{"compound": "orthorhombic Mn1 Ni3 S2 Se2", "space_group": "No. 35", "method": "PBEsol+DMFT", "maximum long-time d-shell magnetic moment in the paramagnetic phase [μ_B]": 0.164, "max. instantaneous d moment [μ_B]": 2.036, "quasiparticle mass enhancement factor m*/mb": 1.346}